Computed values

Compound, Theory, Total energy change from the initial state [eV]
"Si: the Si(001) surface with 2 O and 4 H added, and 2 Si removed, structure a33fc3", DFT-r2SCAN, -0.57
"Ge: germanium with 1 B and 1 N added, and 3 Ge removed, in charge state −1, structure db0dca", DFT-r2SCAN, 0.11